Computed values

BaRu4Ge4 [I4/m] / r²SCAN / reflectivity at 450 nm: 46 % / reflectivity at 550 nm: 47 % / reflectivity at 633 nm: 51 % / reflectivity at 650 nm: 52 %
In4SbAs3 [P-43m], interstitial C / the study of a defect (r²SCAN+rVV10, against HSE06's band edges) / E_f(defect) at EF = (EV + EC)/2 for the most favorable chemical potentials: 4.39 eV / midgap interstitial formation energy E_form relative to the elemental phase: 4.39 eV
Co3B (tricobalt boride) [Cmcm] / r²SCAN / logarithmic derivative of the magnetic moment with respect to volume: 1.02 / bulk modulus: 242 GPa
MgMnO(PO4) [Cc] / HSE / maximum magnitude of the atomic-sphere moment μ(Mn): 3.29 μ_B
a-Ti–Ta–O (24 at.% Ti, 8 at.% Ta and 68 at.% O) / r²SCAN (remark: a learned potential made the glass) / low-frequency dielectric constant: 25.810
La6Au5Ga [Immm] / r²SCAN / average partial charge on lanthanum by Bader partitioning: 1.45 e / average partial charge on gold by Bader partitioning: -1.52 e / average partial charge on gallium by Bader partitioning: -1.15 e
Sr2Pt2Ge [Fdd2] / r²SCAN / unscreened Drude plasma frequency ħω_p: 2.35 eV / smallest principal Drude plasma energy ħω_p: 1.41 eV / lowest plasmon energy: 11.71 eV / plasmonic quality factor −ε1/ε2 at 633 nm: 0.23 / solar absorptance of an opaque sample: 47 % / visible light transmission (VLT) through a 10 nm film: 36 %
Rb2PbUSe4 [P2/m] / r²SCAN+rVV10 / electron mass parallel to the b-axis: 2.8 m₀ / electron effective mass along c: 7.5 m₀
TlNbCl6 [C2/c] / r²SCAN+rVV10 shifted to the HSE06 gap / refractive index along the b axis at 589 nm: 2.32 / n(589 nm) at 23° from c: 2.36 / refractive index at 589 nm for light polarized at 12° to a: 2.41
BaYAgTeSe2 [Cmcm] / r²SCAN+rVV10 / calculated smallest same-k valence-to-conduction gap with SOC: 1.28 eV
P-4m2 InGaAs2(112) [zincblende (110)]/Pm-3m BaSnO3(110) interface, fit 3 / r²SCAN+rVV10 / work of separation: 1.31 J m-2 / closest atomic contact across the interface: 1.93 Å / interface dipole: 0.583 eV
GdYO2Te [I4mm] / r²SCAN / electron DOS mass mde: 3.7 m₀ / effective density of states at the conduction band edge at 300 K: 1.8e+20 cm^-3 / gap to the next-higher conduction band in the same spin channel: 0.62 eV / valence-band hole effective mass: 0.57 m₀ / m*_DOS,h: 3.2 m₀ / 300 K effective density of valence-band states NV: 1.4e+20 cm^-3
HgBeTe2 [Cm] / r²SCAN+rVV10 / vibrational free energy at 50 K: 30 meV atom⁻¹ / vibrational free energy at 100 K: 23 meV atom⁻¹ / vibrational free energy at 200 K: -3 meV atom⁻¹ / vibrational free energy at 298 K: -39 meV atom⁻¹ / vibrational free energy at 600 K: -193 meV atom⁻¹ / vibrational free energy at 1000 K: -456 meV atom⁻¹
a-B–Si–Al–Zn–O (20.3 at.% B, 8.6 at.% Si, 6.2 at.% Al, 3.9 at.% Zn and 60.9 at.% O) / r²SCAN+rVV10 (remark: a learned potential made the glass) / longitudinal sound velocity: 4.90 km s⁻¹ / shear wave velocity: 2.92 km s⁻¹
Sc4SnSbTe2 [P2/m] / r²SCAN+rVV10 / elastic modulus c44: 55.3 GPa / elastic modulus c55: 55.1 GPa / elastic modulus c66: 41.2 GPa / elastic modulus c15: -18.1 GPa / elastic modulus c25: 18.3 GPa / elastic modulus c35: 0.0 GPa
BaPb3 [R-3m] / GGA-PBEsol / mean density of states in a window of roughly ±0.4 eV centred on EF: 0.489 states/eV per atom
Pmn21 AgCu2PS4(110) on Pmc21 ScAlN2(100) [wurtzite (11-20)] / r²SCAN+rVV10 with HSE06 band edges / valence band offset Ev(AgCu2PS4) − Ev(ScAlN2): -0.24 eV / conduction band offset Ec(AgCu2PS4) − Ec(ScAlN2): -1.96 eV
Tl6UO6 [R-3] / r²SCAN / in-plane electron effective mass m*ab: 6.5 m₀ / electron effective mass along c: 11 m₀
Na2Cu2ZrS4 [C2/m], Zr_Cu, defect formation energy minimized over growth conditions / r²SCAN with HSE06 band edges (remark: further charges may be stable) / formation energy in the +3 charge state with the Fermi level at the valence band maximum: 1.29 eV / formation energy in the +2 charge state with the Fermi level at the valence band maximum: 1.92 eV / formation energy in the +1 charge state with the Fermi level at the valence band maximum: 2.60 eV / formation energy in the 0 charge state with the Fermi level at the valence band maximum: 3.32 eV
Sc6CrSb2 [P-62m] / r²SCAN / Js: 0.054 T / spin polarization at the Fermi level: 41 %
Ta3Si [P4_2/n] / r²SCAN / bandwidth of hyperbolic dispersion: 0.00 eV / CIELAB chroma: 3 / color coordinate L*: 78 / CIELAB a*: 0.00 / CIE b*: 2.5 / lowest plasma energy Ep over electric-field directions: 1.63 eV
BaH2SiP4O14 [P-1], 300 K / r²SCAN / force from third-order IFCs as % of that from second-order IFCs at classical thermal displacements: 13 / four-phonon scattering as a percentage of all scattering of heat-carrying phonons: 20 / percentage of lattice thermal conductivity from wave-like tunnelling: 14
EuNi2As2 [I4/mmm] / r²SCAN / E_form: -0.79 eV per atom
KSc4GeAs2Te2 [R-3m] / r²SCAN / volume: 24.8 Å^3/atom